First-principles data

r2SCAN+U run on cubic CuFe₅O₈ [F4̄3m, no. 216], temperature: 600 K finished: frequency at 50% cumulative lattice thermal conductivity for 100 nm grains = 70 cm-1, frequency at 90% cumulative lattice thermal conductivity for 100 nm grains = 262 cm-1
r2SCAN+rVV10 run on monoclinic InSb₃Te₆ [P2₁/m, no. 11] finished: second-order elastic constant C46 = -5.1 GPa
r2SCAN with HSE06 band edges run on orthorhombic Li₂PdO₂ [Immm, no. 71], N substituting for O, under the most favorable growth conditions for the defect finished: E_f(q = +1, E_F = E_VBM) = 2.31 eV, E_f(q = 0, E_F = E_VBM) = 2.97 eV, E_f(q = -1, E_F = E_VBM) = 5.13 eV
r2SCAN with HSE06 band edges run on crystalline CdZr gate electrode on HfO₂ (remark: a learned potential made the glass; doubtful) finished: E_F − E_v at the interface = 4.373 eV
r2SCAN+rVV10 run on tetragonal Ba₂Al [I4/mmm, no. 139] finished: mean Bader basin volume V_Bader of Ba = 41.2 Å³, mean Bader basin volume V_Bader of Al = 51.7 Å³
r2SCAN run on monoclinic Au₅Ge [C2, no. 5] finished: perceptual lightness L* = 86, a* value = -2, b* value = 10, C* = 10
r2SCAN run on tetragonal Ni₂Pt₃Zn [P4/mmm, no. 123] finished: nickel 3d occupation number per atom = 8.7, occupied Ni 3d band center relative to the Fermi level = -2.03 eV, platinum 5d occupation number per atom = 9.1, occupied Pt 5d band center relative to the Fermi level = -3.56 eV, zinc 3d occupation number per atom = 10, occupied Zn 3d band center relative to the Fermi level = -7.42 eV
r2SCAN run on orthorhombic Cu₂SiTe₃ [Imm2, no. 44] (remark: without LO-TO splitting) finished: ω_max(Γ) = 349 cm-1
PBEsol run on In9Sn2Bi [P4/mmm], neutral In vacancy (site 1 of 4), 24-atom cell, from the pure elements finished: defect formation enthalpy ΔH_f = 0.45 eV
r2SCAN+rVV10 shifted to the HSE06 gap run on Ra2MgP2 [Cmc21] finished: calculated excess of the optical onset over the energy gap = 0.27 eV, optical absorption edge at 10 μm⁻¹ (direct transitions only) = 2.33 eV, optical absorption coefficient for vertical transitions at a wavelength of 589 nm = 5.0 per μm, ideal solar cell efficiency η (thickness L = 0.5 μm, direct absorption) = 25.4 %
r2SCAN+rVV10 shifted to the HSE06 gap run on orthorhombic Sr₅Sb₂O₂ [Ima2, no. 46] finished: calculated excess of the optical onset over the energy gap = 0.05 eV, optical absorption edge at 10 μm⁻¹ (direct transitions only) = 2.26 eV, optical absorption coefficient for vertical transitions at a wavelength of 589 nm = 4.8 per μm, ideal solar cell efficiency η (thickness L = 0.5 μm, direct absorption) = 21.1 %
r2SCAN+U run on rhombohedral Y₂MgNiO₆ [R3̄, no. 148] finished: distance between the nearest nickel and oxygen atoms = 1.86 Å, distance between the nearest magnesium and oxygen atoms = 2.01 Å, distance between the nearest yttrium and oxygen atoms = 2.24 Å